Simulation summary

Mg9GaO8 [P-3m1] / r2SCAN / least plasma energy over polarisations 0.00 eV / ratio of the second-greatest to the greatest of the three principal plasma energies 1 / share of sunlight that a flat surface absorbs 58 % / plasmonic quality −ε1/ε2 at 555 nm 0.00 / reflectance at 555 nm 35 %
Ca6Ti3Ta5N14 [P2/m, No. 10], wavelength: 555, thickness: 200 / r2SCAN / least plasma energy over polarisations 1.76 eV / ratio of the second-greatest to the greatest of the three principal plasma energies 0.99 / width of the clear window above the lowest plasmon 0.00 eV / reflectance at 555 nm 19 % / plasmonic quality −ε1/ε2 at 555 nm 0.00 / lightness L* 50
Li2Au2SnSb [P-4m2], wavelength: 633, thickness: 10 / PBEsol / least plasma energy over polarisations 4.86 eV / ratio of the second-greatest to the greatest of the three principal plasma energies 1 / reflectance at 633 nm 81 % / plasmonic quality −ε1/ε2 at 633 nm 2.44 / lightness L* 87 / redness a* -6
PtAlSi [F-43m] / r2SCAN / least plasma energy over polarisations 7.27 eV / ratio of the second-greatest to the greatest of the three principal plasma energies 1 / share of sunlight that a flat surface absorbs 31 % / transmittance of daylight through a film 10 nm thick 75 % / plasmonic quality −ε1/ε2 at 800 nm 4.47 / reflectance at 800 nm 90 %
CaAuP [P63/mmc, No. 194], wavelength: 633, thickness: 10 / PBEsol / least plasma energy over polarisations 1.03 eV / ratio of the second-greatest to the greatest of the three principal plasma energies 1 / reflectance at 633 nm 50 % / plasmonic quality −ε1/ε2 at 633 nm 0.00 / lightness L* 74 / redness a* 2
Ir2B3 [P63/mmc, No. 194], wavelength: 633, thickness: 10 / r2SCAN / least plasma energy over polarisations 2.13 eV / ratio of the second-greatest to the greatest of the three principal plasma energies 1 / reflectance at 633 nm 54 % / plasmonic quality −ε1/ε2 at 633 nm 0.02 / lightness L* 78 / redness a* -1